Calculated properties

[r²SCAN] ZrRh5P in P4/mmm: ratio of absorption cross-section to particle volume for a small sphere suspended in water at wavelengths of 400 to 700 nm = 11 μm²/μm³, ratio of absorption cross-section to particle volume for a small sphere suspended in water at wavelengths of 700 to 1350 nm = 5.2 μm²/μm³